Simulation summary

* cubic K2LiAlF6 [Fm-3m]: r²SCAN vibrational entropy at 50 K 12 J/(mol K), vibrational entropy at 100 K 55 J/(mol K), vibrational entropy at 200 K 151 J/(mol K), vibrational entropy at 298 K 228 J/(mol K), vibrational entropy at 600 K 386 J/(mol K), vibrational entropy at 1000 K 509 J/(mol K)
* Bi3Al5O12 (bismuth aluminum oxide) [Ia-3d]: r²SCAN vibrational entropy at 50 K 32 J/(mol K), vibrational entropy at 100 K 94 J/(mol K), vibrational entropy at 200 K 236 J/(mol K), vibrational entropy at 298 K 364 J/(mol K), vibrational entropy at 600 K 656 J/(mol K), vibrational entropy at 1000 K 898 J/(mol K)
* Ho(TeO3)Cl [Pnma]: r²SCAN vibrational entropy at 50 K 22.2 J/(mol K), vibrational entropy at 100 K 60.6 J/(mol K), vibrational entropy at 200 K 123.0 J/(mol K), vibrational entropy at 298 K 168.6 J/(mol K), vibrational entropy at 600 K 261.6 J/(mol K), vibrational entropy at 1000 K 334.8 J/(mol K)
* BiNi2InO6 (bismuth nickel indium oxide) [R3]: r²SCAN+U vibrational entropy at 50 K 11 J/(mol K), vibrational entropy at 100 K 44 J/(mol K), vibrational entropy at 200 K 125 J/(mol K), vibrational entropy at 298 K 196 J/(mol K), vibrational entropy at 600 K 349 J/(mol K), vibrational entropy at 1000 K 471 J/(mol K)
* CuP4Se4I [Cmce]: r²SCAN+rVV10 vibrational entropy at 50 K 60 J/(mol K), vibrational entropy at 100 K 138 J/(mol K), vibrational entropy at 200 K 258 J/(mol K), vibrational entropy at 298 K 343 J/(mol K), vibrational entropy at 600 K 508 J/(mol K), vibrational entropy at 1000 K 633 J/(mol K)
* LiBaSb (lithium barium antimonide) [P63/mmc]: r²SCAN+rVV10 vibrational entropy at 50 K 20.7 J/(mol K), vibrational entropy at 100 K 50.1 J/(mol K), vibrational entropy at 200 K 90.9 J/(mol K), vibrational entropy at 298 K 118.2 J/(mol K), vibrational entropy at 600 K 168.6 J/(mol K), vibrational entropy at 1000 K 206.4 J/(mol K)
* BaTm2NiO5 (barium thulium nickel oxide) [Immm]: r²SCAN+U vibrational entropy at 50 K 18.9 J/(mol K), vibrational entropy at 100 K 65.7 J/(mol K), vibrational entropy at 200 K 154.8 J/(mol K), vibrational entropy at 298 K 224.1 J/(mol K), vibrational entropy at 600 K 365.4 J/(mol K), vibrational entropy at 1000 K 476.1 J/(mol K)
* Cu2SnSe2S [Cmc21]: r²SCAN vibrational entropy at 50 K 32.4 J/(mol K), vibrational entropy at 100 K 86.4 J/(mol K), vibrational entropy at 200 K 168.6 J/(mol K), vibrational entropy at 298 K 223.8 J/(mol K), vibrational entropy at 600 K 325.2 J/(mol K), vibrational entropy at 1000 K 400.8 J/(mol K)
* MgRh2SnO6 (magnesium rhodium tin oxide) [R3]: r²SCAN vibrational entropy at 50 K 6 J/(mol K), vibrational entropy at 100 K 29 J/(mol K), vibrational entropy at 200 K 94 J/(mol K), vibrational entropy at 298 K 157 J/(mol K), vibrational entropy at 600 K 304 J/(mol K), vibrational entropy at 1000 K 424 J/(mol K)
* Mg-Ti-Rh-Al compound MgTiRhAl [F-43m]: r²SCAN vibrational entropy at 50 K 5.2 J/(mol K), vibrational entropy at 100 K 25.2 J/(mol K), vibrational entropy at 200 K 68.4 J/(mol K), vibrational entropy at 298 K 101.6 J/(mol K), vibrational entropy at 600 K 166.8 J/(mol K), vibrational entropy at 1000 K 216.8 J/(mol K)
* CoSc2IrO8 (cobalt scandium iridium oxide) [Cmmm]: r²SCAN+U vibrational entropy at 50 K 10 J/(mol K), vibrational entropy at 100 K 46 J/(mol K), vibrational entropy at 200 K 137 J/(mol K), vibrational entropy at 298 K 218 J/(mol K), vibrational entropy at 600 K 397 J/(mol K), vibrational entropy at 1000 K 544 J/(mol K)
* Ni3V2O8 [Cmce]: r²SCAN+U vibrational entropy at 50 K 8 J/(mol K), vibrational entropy at 100 K 43 J/(mol K), vibrational entropy at 200 K 138 J/(mol K), vibrational entropy at 298 K 222 J/(mol K), vibrational entropy at 600 K 412 J/(mol K), vibrational entropy at 1000 K 568 J/(mol K)
* TiW3 [P4/mmm]: r²SCAN vibrational entropy at 50 K 9.6 J/(mol K), vibrational entropy at 100 K 38.4 J/(mol K), vibrational entropy at 200 K 90.4 J/(mol K), vibrational entropy at 298 K 126.4 J/(mol K), vibrational entropy at 600 K 193.6 J/(mol K), vibrational entropy at 1000 K 244.0 J/(mol K)
* Cr4GeSe8 [F-43m]: r²SCAN vibrational entropy at 50 K 42 J/(mol K), vibrational entropy at 100 K 139 J/(mol K), vibrational entropy at 200 K 309 J/(mol K), vibrational entropy at 298 K 426 J/(mol K), vibrational entropy at 600 K 645 J/(mol K), vibrational entropy at 1000 K 809 J/(mol K)
* ScIn2AlO6 (scandium indium aluminum oxide) [R3]: r²SCAN vibrational entropy at 50 K 8 J/(mol K), vibrational entropy at 100 K 35 J/(mol K), vibrational entropy at 200 K 106 J/(mol K), vibrational entropy at 298 K 172 J/(mol K), vibrational entropy at 600 K 321 J/(mol K), vibrational entropy at 1000 K 442 J/(mol K)
* C2H7NS [Cc]: r²SCAN+rVV10 vibrational entropy at 100 K 43 J/(mol K), vibrational entropy at 200 K 84 J/(mol K), vibrational entropy at 298 K 114 J/(mol K), vibrational entropy at 600 K 198 J/(mol K), vibrational entropy at 1000 K 288 J/(mol K)
* Y2CoTiO6 (yttrium cobalt titanium oxide) [P21/c]: r²SCAN+U vibrational entropy at 50 K 9 J/(mol K), vibrational entropy at 100 K 42 J/(mol K), vibrational entropy at 200 K 121 J/(mol K), vibrational entropy at 298 K 192 J/(mol K), vibrational entropy at 600 K 344 J/(mol K), vibrational entropy at 1000 K 467 J/(mol K)
* Mg2Al3TiS8 [R-3m]: r²SCAN vibrational entropy at 50 K 15 J/(mol K), vibrational entropy at 100 K 74 J/(mol K), vibrational entropy at 200 K 216 J/(mol K), vibrational entropy at 298 K 329 J/(mol K), vibrational entropy at 600 K 554 J/(mol K), vibrational entropy at 1000 K 729 J/(mol K)
* BiCo2BP2O10 [P21/m]: r²SCAN+U vibrational entropy at 50 K 16 J/(mol K), vibrational entropy at 100 K 62 J/(mol K), vibrational entropy at 200 K 166 J/(mol K), vibrational entropy at 298 K 258 J/(mol K), vibrational entropy at 600 K 470 J/(mol K), vibrational entropy at 1000 K 656 J/(mol K)
* Zr3Ni3Sb4 (zirconium nickel antimonide) [I-43d]: r²SCAN vibrational entropy at 50 K 30 J/(mol K), vibrational entropy at 100 K 113 J/(mol K), vibrational entropy at 200 K 250 J/(mol K), vibrational entropy at 298 K 342 J/(mol K), vibrational entropy at 600 K 511 J/(mol K), vibrational entropy at 1000 K 637 J/(mol K)
* Ba2MnTe3 (barium manganese telluride) [Pnma]: r²SCAN+rVV10 vibrational entropy at 50 K 54.6 J/(mol K), vibrational entropy at 100 K 129.0 J/(mol K), vibrational entropy at 200 K 223.2 J/(mol K), vibrational entropy at 298 K 280.8 J/(mol K), vibrational entropy at 600 K 384.6 J/(mol K), vibrational entropy at 1000 K 460.8 J/(mol K)
* TbNi2Ge2 (terbium nickel germanide) [I4/mmm]: r²SCAN vibrational entropy at 50 K 19.5 J/(mol K), vibrational entropy at 100 K 61.0 J/(mol K), vibrational entropy at 200 K 128.0 J/(mol K), vibrational entropy at 298 K 173.5 J/(mol K), vibrational entropy at 600 K 258.0 J/(mol K), vibrational entropy at 1000 K 321.5 J/(mol K)
* GeTe [Pnma]: r²SCAN+rVV10 vibrational entropy at 50 K 17.0 J/(mol K), vibrational entropy at 100 K 39.6 J/(mol K), vibrational entropy at 200 K 69.8 J/(mol K), vibrational entropy at 298 K 89.0 J/(mol K), vibrational entropy at 600 K 123.2 J/(mol K), vibrational entropy at 1000 K 148.6 J/(mol K) [experimental value: GeTe (trigonal, R3m): standard entropy 91 J/(mol K)]
* SCl2 [P212121]: r²SCAN+rVV10 vibrational entropy at 50 K 19.5 J/(mol K), vibrational entropy at 100 K 47.1 J/(mol K), vibrational entropy at 200 K 85.2 J/(mol K), vibrational entropy at 298 K 111.0 J/(mol K), vibrational entropy at 600 K 160.5 J/(mol K), vibrational entropy at 1000 K 198.0 J/(mol K)
* Sr2YAg5S6 (strontium yttrium silver sulfide) [C2/m]: r²SCAN vibrational entropy at 50 K 95 J/(mol K), vibrational entropy at 100 K 228 J/(mol K), vibrational entropy at 200 K 423 J/(mol K), vibrational entropy at 298 K 552 J/(mol K), vibrational entropy at 600 K 788 J/(mol K), vibrational entropy at 1000 K 966 J/(mol K)
* FeAl2TeO8 [Cmmm]: r²SCAN+U vibrational entropy at 50 K 2 J/(mol K), vibrational entropy at 100 K 19 J/(mol K), vibrational entropy at 200 K 80 J/(mol K), vibrational entropy at 298 K 149 J/(mol K), vibrational entropy at 600 K 314 J/(mol K), vibrational entropy at 1000 K 456 J/(mol K)
* Ta5GeB2 [I4/mcm]: r²SCAN vibrational entropy at 50 K 12.8 J/(mol K), vibrational entropy at 100 K 56.8 J/(mol K), vibrational entropy at 200 K 142.4 J/(mol K), vibrational entropy at 298 K 206.4 J/(mol K), vibrational entropy at 600 K 334.4 J/(mol K), vibrational entropy at 1000 K 433.6 J/(mol K)
* Tl2PaBr6 (thallium protactinium bromide) [P21/c]: r²SCAN+rVV10 vibrational entropy at 50 K 137.7 J/(mol K), vibrational entropy at 100 K 258.3 J/(mol K), vibrational entropy at 200 K 402.3 J/(mol K), vibrational entropy at 298 K 489.6 J/(mol K), vibrational entropy at 600 K 644.4 J/(mol K), vibrational entropy at 1000 K 758.7 J/(mol K)
* Sc3MoO6 (scandium molybdenum oxide) [R-3]: r²SCAN+U vibrational entropy at 50 K 5 J/(mol K), vibrational entropy at 100 K 28 J/(mol K), vibrational entropy at 200 K 98 J/(mol K), vibrational entropy at 298 K 166 J/(mol K), vibrational entropy at 600 K 315 J/(mol K), vibrational entropy at 1000 K 437 J/(mol K)
* NiAs2O6 [P-31m]: r²SCAN+U vibrational entropy at 50 K 3.6 J/(mol K), vibrational entropy at 100 K 22.5 J/(mol K), vibrational entropy at 200 K 73.8 J/(mol K), vibrational entropy at 298 K 126.0 J/(mol K), vibrational entropy at 600 K 252.0 J/(mol K), vibrational entropy at 1000 K 358.2 J/(mol K)
* Sr3In2As4 (strontium indium arsenide) [Pnnm]: r²SCAN+rVV10 vibrational entropy at 50 K 48.6 J/(mol K), vibrational entropy at 100 K 140.4 J/(mol K), vibrational entropy at 200 K 273.6 J/(mol K), vibrational entropy at 298 K 358.2 J/(mol K), vibrational entropy at 600 K 512.1 J/(mol K), vibrational entropy at 1000 K 626.4 J/(mol K)
* In2S [P31m]: r²SCAN+rVV10 vibrational entropy at 50 K 30.9 J/(mol K), vibrational entropy at 100 K 67.2 J/(mol K), vibrational entropy at 200 K 113.7 J/(mol K), vibrational entropy at 298 K 142.5 J/(mol K), vibrational entropy at 600 K 194.1 J/(mol K), vibrational entropy at 1000 K 232.2 J/(mol K)